Computed values

Calculations on AlNbN2Br2 (Pm) with PET-OMAD-S+D3(BJ) (machine-learned potential) yield a unit cell volume (6 atoms) of 97.48 Å³.